Calculations on a V_Al center in orthorhombic AlNOZn (Pmc21) with r2SCAN with HSE06 band edges (remark: further charges may be stable) yield a zero-phonon transition energy for hole capture by the q = -2 defect of 1.98 eV, a Franck–Condon relaxation energy on hole trapping by the -2 charge state of 0.64 eV, an avg. phonon energy (h⁺ capture at q = -2) of 59 meV, a Huang–Rhys factor (lower bound) for hole capture in the -2 charge state of 10.9, a crossing-point barrier for nonradiative multiphonon hole capture by the center in charge state -2 of 0.70 eV and a peak photon energy emitted if hole capture by the -2 charge state is radiative of 1.34 eV. With PET-OMat-S (machine-learned potential), we obtain for cubic AuCa2Ga (Fm-3m) a polycrystalline P-wave velocity of 3.214 km s⁻¹, a S-wave velocity of the polycrystalline material of 1.567 km s⁻¹ and a Debye temperature from elastic constants of 180.8 K. Calculations on orthorhombic Ge2LaRh5 (Immm) with DFT (r2SCAN) yield an abs. cross section per particle volume (small sphere in water, 400–700 nm) of 15 μm²/μm³ and an abs. cross section per particle volume (small sphere in water, 700–1350 nm) of 4.5 μm²/μm³. With PET-MAD-S 1.6+D3(BJ) (machine-learned potential), we obtain for monoclinic Cl2Cs2F2KRb (P2/m) (remark: doubtful: the cell and its end members may not have kept one structure) a Cs2RbKF4–Cs2RbKCl4 mixing energy (P2/m endmembers as reference) of 111.8 meV atom⁻¹.